Simulation summary

Formula  Symmetry  Method  Remark  Result
HP-SnPtLa  -  PET-OMat-S (machine-learned potential)  -  conventional cell volume (9 atoms) 217.7 Å³; volume per atom 24.19 Å³
SnMo2TiSe8  C2/m  GFN1-xTB (tight binding)  doubtful: it relaxed to a cell whose proportions differ from the given one's by over 8%  unit cell volume (24 atoms) 511.8 Å³
fluorite CaF2  -  PET-OMat-S+D3(BJ) (machine-learned potential)  -  volume of the conventional unit cell (Z = 4) 164.2 Å³
LiTe2F9  P-1  DFT-r2SCAN  -  volume of the unit cell (Z = 2) 330.5 Å³
Ni3Co2Fe  C2/m  DFT-PBEsol  -  conventional cell volume (Z = 2) 126.5 Å³
TiBeN2  P-6m2  PBE+D3(BJ)  -  cell volume 44.16 Å³; number of atoms in the cell 4
NiSr3O4  Pmmm  r²SCAN+U  -  cell volume V 239.2 Å³; number of atoms in the cell 16
Ga3NiY3Si2  P-62m  SevenNet-0 (machine-learned potential)  -  cell volume V 170.4 Å³; number of formula units Z 1
HfCu2Ba2Se4S  Cm  DFT-PBEsol  -  volume of the unit cell (20 atoms) 469.3 Å³; volume per atom 23.47 Å³
ZnBeS2  Pmc2_1  DFT-PBEsol  -  conventional cell volume (8 atoms) 132.6 Å³
cubic GeTe  -  DFT-r2SCAN  -  unit cell volume 213.2 Å³; number of atoms in the cell 8; volume per atom 26.65 Å³
GaIn4P3As2  Imm2  DFT-r2SCAN  -  unit-cell volume 513.0 Å³; number of atoms in the cell 20; volume per atom 25.65 Å³
Ge7Si  Amm2  DFT-PBE  -  unit-cell volume (16 atoms) 376.4 Å³
Tl3Fe3Ge2O7  P-1  PBE+U  -  conventional cell volume 687.0 Å³; number of formula units Z 2
Ti2WHfO8  Cm  DFT (LDA)  -  volume of the conventional unit cell (24 atoms) 298.2 Å³
AgCuAl4  Cmme  DFT-r2SCAN  -  cell volume 382.7 Å³; number of formula units Z 4
PtGe4S2Te3  Cm  DFT-PBEsol  -  volume of the unit cell 435.9 Å³; number of formula units Z 2; volume per atom 21.80 Å³
tetragonal WO3  P4/nmm  PW91  -  unit-cell volume 114.8 Å³; number of atoms in the cell 8
Sn7Co2La3  Cmmm  DFT-r2SCAN  -  volume of the conventional unit cell (Z = 2) 593.5 Å³
Bi2PbCd  I-42d  DFT-r2SCAN  -  volume of the conventional unit cell 637.4 Å³; number of formula units Z 4
Na2Li2ZrSO3  Cm  DFT-r2SCAN  -  conventional cell volume 240.6 Å³; number of atoms in the cell 18; volume per atom 13.37 Å³
ZrWC2  Pmm2  DFT-r2SCAN  -  volume of the unit cell 47.55 Å³; number of formula units Z 1
Ac2SeTeBr2  P-3m1  M06-SX  -  cell volume V (6 atoms) 193.6 Å³
Sn5Si2C  P3m1  DFT (LDA)  -  unit cell volume (Z = 1) 200.2 Å³; volume per atom 25.02 Å³
Zn4NiLu  F-43m  rMS-RPBEl  -  unit cell volume 368.3 Å³; number of atoms in the cell 24
Ca2AgAuO4  C2/m  DFT-PBEsol  -  conventional cell volume (16 atoms) 216.1 Å³
SnTiPb2O6  Pmm2  DFT-PBE  -  cell volume V 138.1 Å³; number of atoms in the cell 10
Ga2Nb3Ti4  I4/mmm  DFT-r2SCAN  -  unit cell volume 301.5 Å³; number of atoms in the cell 18; volume per atom 16.75 Å³
Mo3ZrB4  Pmm2  DFT-PBEsol  -  unit cell volume (Z = 1) 86.59 Å³; volume per atom 10.82 Å³
SnPbSTe  P2/m  DFT-PBEsol  -  unit cell volume 226.1 Å³; number of atoms in the cell 8
Rh3Ti2Y  P4/mmm  PET-OMat-S (machine-learned potential)  -  unit cell volume 100.3 Å³; number of atoms in the cell 6
ZnNi8Si2  Immm  DFT-r2SCAN  -  unit cell volume 241.6 Å³; number of formula units Z 2